Task: estimate the the Bethe-Salpeter equation (on r²SCAN's bands, from HSE06's gap) result for wolframite TaInO4 (gap: HSE06).
Answer: first bright exciton energy (based on the HSE06 gap) 4.89 eV